First-principles data

Calculations on Bi₄Pd₃PtY₄ (No. 215) with HSE06 hybrid DFT yield a lowest zone-center optical phonon frequency (negative if imaginary) of 77.92 cm⁻¹.
Calculations on the (001) As₂CuGa₃Se₂ surface (No. 115) with r²SCAN+rVV10 yield a surface energy per unit area of 0.5 J/m².
Calculations on PdAuSe2 (R-3m) with r2SCAN meta-GGA yield an average Bader volume of Pd of 16.2 Å^3, an average Bader volume of Au of 30.5 Å^3 and an average Bader volume of Se of 23.0 Å^3.
Calculations on Ba₆HgIn₃Zn₂ (No. 71) with HSE06 hybrid DFT yield a calculated VBM–CBM gap of 0.0 eV.